Ca2TiSnSi2O10 (P-1), F on O's site, site 2i at 0.27 0.39 0.6 / HSE06 (remark: further charges may be stable) / (1+/0) CTL above the VBM: 4.14 eV / (1+/0) CTL below the CBM: 0.91 eV
1L Sb₂Te₃ contacted by Ti(112̄0) / r2SCAN+rVV10 (remark: the sheet didn't stay whole) / unrelaxed W_sep: 4.80 J/m2 / interlayer distance: 1.46 Å / work function Φ of the contact: 3.30 eV / change in vacuum level upon adsorption of the 2D material: 1.23 eV
AsP (P3̄m1), 4 GPa / HSE06+D3(BJ) / lowest optical phonon frequency at Γ (imaginary shown as negative): 73.28 cm^-1
Y2GaP (Cmcm) / r2SCAN / reflectivity at 450 nm: 39 % / reflectivity at 550 nm: 40 % / reflectivity at 633 nm: 39 % / reflectivity at 650 nm: 38 %
Y2WO6 (P212121) / HSE06 / calculated direct band gap: 5.02 eV / calculated fundamental gap including spin–orbit effects: 4.94 eV / calculated SOC-corrected minimum direct gap: 4.94 eV
Tl₂GaTiCl₆ (P1̄) / r2SCAN+U+rVV10 / valence band effective density of states N_v at room temperature: 1.7e+20 cm^-3 / valence-band separation E_v1 − E_v2 within the VBM spin channel: 0.63 eV / depth of the opposite-spin valence-band top below the VBM: 0.63 eV
Ag2CuSbTe4 (I-42m), +2% uniaxial strain along [100] / HSE06 / atomic volume: 31.7 Å³ per atom
anti-K2NiF4-type Ca₄Sb₂O, vacant calcium site (Vac_Ca), 4c site (0, 0.5, 0), most favorable growth conditions for this defect / r2SCAN+rVV10 with HSE06 band edges / defect formation energy of the 0 charge state for E_F at the valence band edge: 1.98 eV / defect formation energy of the -1 charge state for E_F at the valence band edge: 1.99 eV / defect formation energy of the -2 charge state for E_F at the valence band edge: 2.05 eV
Te₂Se (P6₃mc) / r2SCAN+rVV10 / energy offset between the first and second valence bands: 0.01 eV
Cs₄PaNp₃S₁₂ (Im3̄m) / HSE06 / calculated electronic band gap: 0.00 eV
K₄P₂O₆·4H₂O (Cc) / r2SCAN / linear pressure coefficient of E_g: 157 meV/GPa / calculated volume deformation potential of the band gap a_V: -5.28 eV / calculated rate of change of the minimum vertical gap with the natural logarithm of volume: -5.41 eV / bulk modulus of elasticity: 33.7 GPa
NaBaHgSb (F4̄3m) / PBEsol / lowest optical phonon frequency at Γ (imaginary shown as negative): 51.14 cm^-1 / extraordinary minus ordinary refractive index: 0.000
K₂Sn(OH)₆ (R3̄), hole transport / HSE06+SOC (remark: The holes are so heavy that they may hop rather than move in bands, which the calculation assumes) / largest ratio of power factor to scattering time at room temperature: 17 ×10¹⁰ W/(m K² s) / largest ratio of power factor to scattering time at 600 K: 20 ×10¹⁰ W/(m K² s) / largest ratio of power factor to scattering time at 900 K: 20 ×10¹⁰ W/(m K² s)
amorphous Al56Hf44 oxynitride with 45% N / r2SCAN+rVV10 (remark: a learned potential made the glass) / harmonic specific heat at 100 K: 0.129 J/(g K) / harmonic specific heat at 150 K: 0.204 J/(g K) / harmonic specific heat at 200 K: 0.269 J/(g K) / harmonic specific heat at 250 K: 0.321 J/(g K) / harmonic specific heat at room temperature: 0.361 J/(g K) / harmonic specific heat at 400 K: 0.416 J/(g K)
LiNi₆O₆F (I4/mmm) / r2SCAN+U / net magnetic moment μ: 0.00 Bohr magnetons per atom
Y₂Ir₂Ga (Immm) / r2SCAN / bulk modulus B: 133 GPa